{"compound": "ZnFe2O4(100) covered by cubic SrZrO3(100)", "method": "r2SCAN+rVV10", "work of separation [J/m²]": 2.29, "shortest distance across [Å]": 1.76, "interface dipole [eV]": -0.864}
{"compound": "Sc2S3(111) covered by LiF(100)", "method": "r2SCAN+rVV10", "work of separation [J/m²]": 0.298, "shortest distance across [Å]": 2.06, "interface dipole [eV]": -1.95}
{"compound": "Fm-3m DyH2(111) on P63mc AlN(10-10)", "method": "r2SCAN+rVV10", "remark": "this method failed a lab check: work of separation", "work of separation [J/m²]": 1.67}
{"compound": "ZnSe(110) covered by Sr2NBr(10-14)", "method": "r2SCAN+rVV10", "work of separation [J/m²]": 0.863, "shortest distance across [Å]": 1.91, "interface dipole [eV]": -3.07}
{"compound": "SrBiO3(010) covered by YB2(10-11)", "method": "r2SCAN+rVV10", "remark": "this method failed a lab check: work of separation", "work of separation [J/m²]": 4.02}
{"compound": "cubic TaN(100) covered by NiSi(111)", "method": "r2SCAN+rVV10", "work of separation [J/m²]": 2.91, "shortest distance across [Å]": 1.92, "contact potential [eV]": 1.51}
{"compound": "Fm-3m Li3Sb(100) on Immm Rb2PtS2(001)", "method": "r2SCAN+rVV10", "work of separation [J/m²]": 0.860, "shortest distance across [Å]": 2.52, "interface dipole [eV]": 2.29}
{"compound": "ZrSe2(0001) covered by Gd3BiO3(001)", "method": "r2SCAN+rVV10", "work of separation [J/m²]": 1.21, "shortest distance across [Å]": 2.93}
{"compound": "P-3m1 CaO2H2(0001) on Fm-3m CaTe(100)", "method": "r2SCAN+rVV10", "work of separation [J/m²]": 0.37, "shortest distance across [Å]": 2.40, "interface dipole [eV]": -1.86}
{"compound": "AlF3(0001) covered by ScSi(001), lattice match 3", "method": "r2SCAN+rVV10", "remark": "this method failed a lab check: work of separation", "work of separation [J/m²]": 1.11}
{"compound": "BP(110) covered by Li3As(10-10)", "method": "r2SCAN+rVV10", "work of separation [J/m²]": 0.616, "shortest distance across [Å]": 2.20, "interface dipole [eV]": -2.32}
{"compound": "I4/mmm Sr4As2O(101) on R-3m Bi2Te3(0001)", "method": "r2SCAN+rVV10", "work of separation [J/m²]": 0.592, "shortest distance across [Å]": 2.65, "interface dipole [eV]": -1.62}